Calculated properties

HSE06 predicts that monoclinic Ca3Al2As4 (space group C2/c) has a unit cell volume (36 atoms) of 874.1 Å³.
MACE-MPA-0 (machine-learned potential) predicts that WIrO4 (space group Pmmm) (remark: doubtful: it relaxed to a cell whose proportions differ from the given one's by over 8%) has a unit cell volume of 140.5 Å³ and a number of atoms in the cell of 12.